First-principles data

| compound | symmetry | theory | result |
|---|---|---|---|
| LiTaTeO<sub>6</sub> | R3, rhombohedral | DFT (r2SCAN) | unit cell volume (hexagonal axes) 305.4 Å³; number of formula units Z 3 |
| Li<sub>3</sub>NbS<sub>4</sub> | I-42m, tetragonal | r2SCAN+rVV10 | unit cell volume 341.9 Å³; number of atoms in the cell 16 |
| lithium metasilicate (Li<sub>2</sub>SiO<sub>3</sub>) | Cmc2<sub>1</sub>, orthorhombic | rigid-ion Morse (force field) | unit cell volume (Z = 4) 240.4 Å³; volume per atom 10.02 Å³ |
| ZrFe2Al5 | Cmme | DFT (r2SCAN) | unit cell volume 477.1 Å³; number of formula units Z 4; volume per atom 14.91 Å³ |
| ScGa2AlN4 | Cmm2 | MACE-MPA-0 (machine-learned potential) | unit cell volume 476.4 Å³; number of formula units Z 6; volume per atom 9.925 Å³ |
| Ba<sub>3</sub>Zn<sub>2</sub>Sb<sub>4</sub> | C2/m, monoclinic | vdW-DF3-opt2 | unit cell volume 590.6 Å³; number of atoms in the cell 18 |
| ZrNbMo<sub>2</sub>Si<sub>4</sub> | Pmmm, orthorhombic | PET-OMat-S (machine-learned potential) | unit cell volume (Z = 1) 126.8 Å³ |
| MgMn2Pd3 | P2/m | DFT (r2SCAN) | unit cell volume (Z = 13) 1173 Å³ |
| SmInS<sub>3</sub> | Pmc2<sub>1</sub>, orthorhombic | DFT (r2SCAN) | unit cell volume 233.3 Å³; number of formula units Z 2 |
| NiSc<sub>4</sub>N<sub>3</sub> | Cmcm, orthorhombic | DFT (r2SCAN) | unit cell volume 402.6 Å³; number of formula units Z 4 |
| LaH2Br | R-3m | vdW-DF2 | unit cell volume (hexagonal axes) 482.1 Å³; number of atoms in the cell 24; volume per atom 20.09 Å³ |
| Pd2SbO6 | P42/mnm | DFT (r2SCAN) | unit cell volume (18 atoms) 202.1 Å³; volume per atom 11.23 Å³ |
| SrMnGeO5 | P212121 | r2SCAN+U | unit cell volume (32 atoms) 435.2 Å³ |
| AlW<sub>4</sub> | I4/m, tetragonal | EAM (force field) | unit cell volume (10 atoms) 163.9 Å³ |
| La<sub>2</sub>PdAs<sub>2</sub> | P6<sub>3</sub>/mmc, hexagonal | r2SCAN+rVV10 | unit cell volume 251.1 Å³; number of atoms in the cell 10 |
| AgAuSn | I4mm, tetragonal | optB88-vdW | unit cell volume (Z = 2) 127.3 Å³ |